Simulation summary

Q: What does PBE give for bismuth manganese iron oxide (Bi2MnFeO6) in R3 (remark: another spin order may be lower)?
A: The net magnetic moment is 7.06 μB/formula unit.

Task: estimate the PBEsol result for RuCoPtNi in P4mm (remark: doubtful; another spin order may be lower).
Answer: total magnetic moment 1.10 μB per formula unit